Computed values

Compound; Symmetry; Method; Position of the lowest empty 4f level by r2SCAN+U [eV]; Position of the highest filled 4f level by r2SCAN+U [eV]
EuTe (europium telluride); P6₃/mmc; r2SCAN+U, with Eu²⁺ and U = 5 eV; 9.2; -1.2
EuAu5; P6/mmm; r2SCAN+U, with Eu²⁺ and U = 5 eV; 8.3; -2.2
EuGaBS4; P2; r2SCAN+U, with Eu²⁺ and U = 5 eV; 9.3; -1.0
La2EuO2F4; P-3m1; r2SCAN+U, with Eu²⁺ and U = 5 eV; 12.8; 2.1
SrEuZr₂O₆ (strontium europium zirconium oxide); R32; r2SCAN+U, with Eu²⁺ and U = 5 eV; 12.9; 2.1